Calculated properties

According to HSE06, F-43m GaSb(110) on F-43m InP(110) (remark: this method missed its lab check) has a conduction offset (film less substrate) of 0.34 eV.

At the r2SCAN+rVV10 with HSE06 band edges level, CdS(110) (F-43m) on top of GaAs(110) (F-43m) (remark: this method missed its lab check) shows a conduction offset (film less substrate) of -0.62 eV.

At the r2SCAN+rVV10 with dielectric-dependent hybrid r2SCAN band edges level, AlAs(110) (F-43m) on top of CuAlSe2(110) (I-42d) (remark: this method missed its lab check) shows a conduction offset (film less substrate) of -0.16 eV.

According to r2SCAN+rVV10, AlP(110) (F-43m) on top of AlAs(110) (F-43m) (remark: this method missed its lab check) has a conduction offset (film less substrate) of -0.46 eV.

According to r2SCAN+rVV10, ZnSnAs2(100) (I-42d) on top of CdSnAs2(100) (I-42d), lattice match 2 (remark: not checked against measurements) has a conduction offset (film less substrate) of 0.36 eV.